When Fe$_9$Y$_2$Lu (space group R$\bar{3}$m) is calculated with PBEsol, the cell volume V (hexagonal axes) is 505.4 Å³ and the number of atoms in the cell is 36. We ran revTPSS on AgScO$_2$ (space group P6$_3$/mmc) and found that its unit cell volume (8 atoms) is 111.6 Å³. We ran LAK on alpha-Sn (space group Fd-3m) and found that its cell volume is 304.4 Å³ and its number of atoms in the cell is 8. We ran MACE-MPA-0 (machine-learned potential) on ZnAgY$_4$ (space group P4/mmm) and found that its cell volume (6 atoms) is 162.7 Å³. We ran MS2 on Zr2CN (space group P4/mmm) and found that its conventional cell volume (12 atoms) is 149.7 Å³. We ran r2SCAN on MgCdSn2O6 (space group R3) and found that its unit-cell volume (hexagonal axes) is 363.6 Å³ and its number of formula units Z is 3. We ran PBEsol on Al$_4$Ag$_5$Zn$_3$ (space group Cm) and found that its unit-cell volume (Z = 2) is 373.1 Å³. We ran r2SCAN on InZn (space group P6$_3$/mmc) and found that its unit cell volume is 84.32 Å³, its number of formula units Z is 2 and its volume per atom is 21.08 Å³.